crystal & symmetry & method & remark & result \\
\hline
ordered NiGe$_{0.25}$Si$_{0.75}$ & R3, #146 & DFT-PBE & - & conventional cell volume (hexagonal axes) 287.5 Å³; number of atoms in the cell 24 \\
V2Re2STe7 & P3m1 & r²SCAN+rVV10 & - & cell volume V 297.6 Å³; number of atoms in the cell 12 \\
MoPt2-type VPt$_{2}$ & Immm, #71 & PET-OMat-S (machine-learned potential) & - & unit-cell volume (Z = 2) 88.20 Å³; volume per atom 14.70 Å³ \\
ZrAgGa$_{2}$ & P4/mmm, #123 & PET-OMAD-S (machine-learned potential) & - & unit cell volume (4 atoms) 68.41 Å³ \\
MoHfP$_{2}$ & P$\bar{3}$m1, #164 & PET-OMat-S (machine-learned potential) & - & unit cell volume 64.53 Å³; number of formula units Z 1 \\
Hf2VN3 & P2/m & PET-OMat-S (machine-learned potential) & - & unit-cell volume 131.4 Å³; number of formula units Z 2 \\
LaNi$_{3}$PtGa$_{6}$ & Amm2, #38 & hybrid DFT (HSE06) & - & cell volume V 343.6 Å³; number of formula units Z 2; volume per atom 15.62 Å³ \\
Sr$_{2}$ZrPbO$_{6}$ & R3, #146 & DFT (r2SCAN) & doubtful & volume of the conventional unit cell (hexagonal axes) 429.7 Å³; number of formula units Z 3; volume per atom 14.32 Å³ \\
Ta$_{3}$In & Pm$\bar{3}$n, #223 & DFT (r2SCAN) & - & unit-cell volume 148.7 Å³; number of atoms in the cell 8 \\
Sc$_{2}$InAlN$_{4}$ & P4/mmm, #123 & hybrid DFT (HSE06) & - & unit cell volume 87.94 Å³; number of formula units Z 1; volume per atom 10.99 Å³ \\
LiMnS$_{2}$ & I4$_{1}$/amd, #141 & r²SCAN+rVV10 & - & unit cell volume (32 atoms) 512.6 Å³; volume per atom 16.02 Å³ \\
CaLa$_{2}$Al$_{2}$O$_{7}$ & I4/mmm, #139 & hybrid DFT (HSE06) & - & unit cell volume (Z = 2) 282.0 Å³ \\
Y$_{4}$FeTaO$_{10}$ & Pm, #6 & r²SCAN+U & - & cell volume (64 atoms) 837.8 Å³ \\
RhNi$_{6}$Au & P4/mmm, #123 & PET-OMat-S (machine-learned potential) & - & unit-cell volume 97.37 Å³; number of formula units Z 1; volume per atom 12.17 Å³ \\
LiAgZnF$_{4}$ & Imma, #74 & DFT (r2SCAN) & - & unit cell volume 354.2 Å³; number of atoms in the cell 28 \\
Ir3In2Al & P4/mmm & hybrid DFT (HSE06) & - & unit cell volume 93.24 Å³; number of formula units Z 1; volume per atom 15.54 Å³ \\
MgZn2Se3 & I-4m2 & DFT-PBEsol & - & volume of the conventional unit cell (12 atoms) 283.7 Å³; volume per atom 23.64 Å³ \\
Ce$_{2}$ZrSe$_{6}$ & P$\bar{3}$m1, #164 & DFT (LDA) & - & unit-cell volume (9 atoms) 218.9 Å³ \\
SrPbO$_{2}$ & Pmmn, #59 & MACE-MPA-0 (machine-learned potential) & doubtful: it relaxed to a cell whose proportions differ from the given one's by over 8% & unit cell volume (8 atoms) 187.9 Å³ \\
SnO$_{2}$ & R32, #155 & DFT-PBE & - & cell volume (hexagonal axes, Z = 9) 728.6 Å³ \\
HfGeO4 & I41/a & vdW-DF2 & - & volume of the conventional unit cell (Z = 4) 268.3 Å³; volume per atom 11.18 Å³ \\
Na$_{3}$LiAl$_{4}$C$_{4}$ & P$\bar{6}$m2, #187 & DFT (r2SCAN) & - & volume of the conventional unit cell (12 atoms) 178.0 Å³; volume per atom 14.84 Å³ \\
Ac$_{2}$CoHfO$_{6}$ & P2$_{1}$/c, #14 & r²SCAN+U & - & conventional cell volume (Z = 2) 277.0 Å³; volume per atom 13.85 Å³ \\
InGaAsP & P-4m2 & SOGGA11-X & - & unit-cell volume 194.6 Å³; number of atoms in the cell 8 \\